Calculated properties

[r2SCAN] Fe5Co4Si [Cmmm]: net moment per formula unit = 20.75 μB
[r2SCAN] LiSm3SnSe3S4 [P63] (remark: 4f moments left out): net moment = 0.00 μB/formula unit